Simulation summary

Within r2SCAN meta-GGA, cubic AcO₈Pd₆Rb (space group Pm-3) is found to have an EFG Vzz (Rb) of 0.00 ×10²¹ V/m², an EFG Vzz (Ac) of 0.00 ×10²¹ V/m², an EFG Vzz (O) of -15.7 ×10²¹ V/m², an EFG asymmetry parameter η at the O site of 0.00, an O NQCC (absolute value) of 9.74 MHz and a highest pure quadrupole resonance frequency of oxygen of 2.92 MHz.

Within r2SCAN meta-GGA, orthorhombic Al₅Co (space group Pmma) is found to have an EFG Vzz (Co) of 1.73 ×10²¹ V/m², an EFG asymmetry parameter η at the Co site of 0.31, a Co NQCC (absolute value) of 17.5 MHz and a highest pure quadrupole resonance frequency of cobalt of 3.72 MHz.

Within r2SCAN meta-GGA, rhombohedral NbScZn₁₇ (space group R3m) is found to have an EFG Vzz (Sc) of 0.75 ×10²¹ V/m², an EFG asymmetry parameter η at the Sc site of 0.00, a Sc NQCC (absolute value) of 3.97 MHz, a highest pure quadrupole resonance frequency of scandium of 0.850 MHz, an EFG Vzz (Nb) of 1.54 ×10²¹ V/m² and an EFG asymmetry parameter η at the Nb site of 0.00.

Within r2SCAN meta-GGA, NaGaTeO5 (space group C2/c) is found to have an EFG Vzz (Na) of 1.75 ×10²¹ V/m², an EFG asymmetry parameter η at the Na site of 0.21, a Na NQCC (absolute value) of 4.39 MHz, a highest pure quadrupole resonance frequency of sodium of 2.21 MHz, an EFG Vzz (Ga) of -2.60 ×10²¹ V/m² and an EFG asymmetry parameter η at the Ga site of 0.64.

Within r2SCAN meta-GGA, rhombohedral CaO₆SnY₂ (space group R-3) is found to have an EFG Vzz (Sn) of -4.95 ×10²¹ V/m², an EFG asymmetry parameter η at the Sn site of 0.00, an EFG Vzz (O) of 4.67 ×10²¹ V/m², an EFG asymmetry parameter η at the O site of 0.53, an O NQCC (absolute value) of 2.89 MHz and a highest pure quadrupole resonance frequency of oxygen of 0.825 MHz.

Within r2SCAN meta-GGA, tetragonal Au₂GeLa₂Pd₄ (space group I4/mmm) is found to have an EFG Vzz (La) of -1.75 ×10²¹ V/m², an EFG asymmetry parameter η at the La site of 0.00, a La NQCC (absolute value) of 8.73 MHz, a highest pure quadrupole resonance frequency of lanthanum of 1.87 MHz, an EFG Vzz (Pd) of -7.68 ×10²¹ V/m² and an EFG asymmetry parameter η at the Pd site of 0.01.

Within r2SCAN meta-GGA, Ba2In3Ge (space group Pmm2) is found to have an EFG Vzz (Ge) of -6.31 ×10²¹ V/m², an EFG asymmetry parameter η at the Ge site of 0.64, a Ge NQCC (absolute value) of 29.9 MHz and a highest pure quadrupole resonance frequency of germanium of 4.81 MHz.

rhombohedral AlBaPdPt (space group R3m) was studied in r2SCAN meta-GGA, where its EFG Vzz (Ba) equals -16.6 ×10²¹ V/m², its EFG asymmetry parameter η at the Ba site equals 0.00, its Ba NQCC (absolute value) equals 94.5 MHz, its highest pure quadrupole resonance frequency of barium equals 47.3 MHz, its EFG Vzz (Pd) equals 6.98 ×10²¹ V/m² and its EFG asymmetry parameter η at the Pd site equals 0.00.

monoclinic C₁₀H₁₃N₅OS (space group C2) was studied in r2SCAN+rVV10, where its EFG Vzz (O) equals 17.5 ×10²¹ V/m², its EFG asymmetry parameter η at the O site equals 0.76, its O NQCC (absolute value) equals 10.8 MHz, its highest pure quadrupole resonance frequency of oxygen equals 2.98 MHz, its EFG Vzz (S) equals 22.4 ×10²¹ V/m² and its EFG asymmetry parameter η at the S site equals 0.46.

Within r2SCAN+rVV10, hexagonal LaPtSb (space group P6₃/mmc) is found to have an EFG Vzz (Sb) of -14.8 ×10²¹ V/m², an EFG asymmetry parameter η at the Sb site of 0.00, a Sb NQCC (absolute value) of 194 MHz and a highest pure quadrupole resonance frequency of antimony of 58.3 MHz.

Within r2SCAN+rVV10, trigonal I₆LiU (space group P-31m) is found to have an EFG Vzz (Li) of 0.007 ×10²¹ V/m², an EFG asymmetry parameter η at the Li site of 0.06, a Li NQCC (absolute value) of 0.0072 MHz, a highest pure quadrupole resonance frequency of lithium of 0.0036 MHz, an EFG Vzz (I) of 14.3 ×10²¹ V/m² and an EFG asymmetry parameter η at the I site of 0.81.

Within r2SCAN meta-GGA, Co5Pt6Cu (space group Cmmm) is found to have an EFG Vzz (Cu) of -1.46 ×10²¹ V/m², a Cu NQCC (absolute value) of 7.77 MHz and a highest pure quadrupole resonance frequency of copper of 3.89 MHz.

Within r2SCAN meta-GGA, Pr2MgPdO6 (space group P21/c) is found to have an EFG Vzz (Mg) of -0.182 ×10²¹ V/m², an EFG asymmetry parameter η at the Mg site of 0.35, a Mg NQCC (absolute value) of 0.876 MHz and a highest pure quadrupole resonance frequency of magnesium of 0.257 MHz.

orthorhombic Ga₅Y (space group Cmmm) was studied in r2SCAN meta-GGA, where its EFG Vzz (Y) equals 0.92 ×10²¹ V/m² and its EFG asymmetry parameter η at the Y site equals 0.73.

Within r2SCAN meta-GGA, monoclinic La₂RuY₂ (space group C2/m) is found to have an EFG Vzz (Ru) of -8.46 ×10²¹ V/m², an EFG asymmetry parameter η at the Ru site of 0.07, a Ru NQCC (absolute value) of 94.1 MHz and a highest pure quadrupole resonance frequency of ruthenium of 28.2 MHz.

Within r2SCAN+rVV10, Na2LiBr3 (space group Immm) is found to have an EFG Vzz (Na) of 0.075 ×10²¹ V/m², an EFG asymmetry parameter η at the Na site of 0.20, a Na NQCC (absolute value) of 0.189 MHz, a highest pure quadrupole resonance frequency of sodium of 0.095 MHz, an EFG Vzz (Li) of 0.023 ×10²¹ V/m² and an EFG asymmetry parameter η at the Li site of 0.85.

Within r2SCAN meta-GGA, monoclinic GaLa₂Sc (space group P2₁/m) is found to have an EFG Vzz (Sc) of -2.12 ×10²¹ V/m², an EFG asymmetry parameter η at the Sc site of 0.34, a Sc NQCC (absolute value) of 11.3 MHz, a highest pure quadrupole resonance frequency of scandium of 2.38 MHz, an EFG Vzz (Ga) of 1.66 ×10²¹ V/m² and an EFG asymmetry parameter η at the Ga site of 0.24.

Within r2SCAN meta-GGA, Mo2RhB2 (space group Immm) is found to have an EFG Vzz (Mo) of -2.36 ×10²¹ V/m², an EFG asymmetry parameter η at the Mo site of 0.43, a Mo NQCC (absolute value) of 1.26 MHz, a highest pure quadrupole resonance frequency of molybdenum of 0.364 MHz, an EFG Vzz (Rh) of -0.54 ×10²¹ V/m² and an EFG asymmetry parameter η at the Rh site of 0.53.

orthorhombic SSe₂Sr₃ (space group Immm) was studied in r2SCAN+rVV10, where its EFG Vzz (Se) equals 0.57 ×10²¹ V/m², its EFG asymmetry parameter η at the Se site equals 0.12, its EFG Vzz (S) equals -0.52 ×10²¹ V/m², its EFG asymmetry parameter η at the S site equals 0.58, its S NQCC (absolute value) equals 0.867 MHz and its highest pure quadrupole resonance frequency of sulfur equals 0.458 MHz.

Within r2SCAN meta-GGA, hexagonal Mn₃ScSi₂ (space group P6/mmm) is found to have an EFG Vzz (Sc) of -0.25 ×10²¹ V/m², an EFG asymmetry parameter η at the Sc site of 0.59, a Sc NQCC (absolute value) of 1.35 MHz, a highest pure quadrupole resonance frequency of scandium of 0.279 MHz, an EFG Vzz (Mn) of -4.37 ×10²¹ V/m² and an EFG asymmetry parameter η at the Mn site of 0.71.

Within r2SCAN meta-GGA, cubic Al₂CCoTa₃ (space group Fd-3m) is found to have an EFG Vzz (C) of -0.45 ×10²¹ V/m² and an EFG asymmetry parameter η at the C site of 0.00.

Within r2SCAN meta-GGA, AlC₃Nb₄ MAX phase is found to have an EFG Vzz (Al) of -4.45 ×10²¹ V/m², an EFG asymmetry parameter η at the Al site of 0.00, an Al NQCC (absolute value) of 15.8 MHz and a highest pure quadrupole resonance frequency of aluminum of 4.73 MHz.

Mg2Ti3O8 (space group C2/m) was studied in r2SCAN meta-GGA, where its EFG Vzz (Mg) equals 0.49 ×10²¹ V/m², its EFG asymmetry parameter η at the Mg site equals 0.76, its Mg NQCC (absolute value) equals 2.34 MHz and its highest pure quadrupole resonance frequency of magnesium equals 0.645 MHz.

Within r2SCAN+rVV10, hexagonal K₃P (space group P6₃/mmc) is found to have an EFG Vzz (P) of 0.83 ×10²¹ V/m² and an EFG asymmetry parameter η at the P site of 0.00.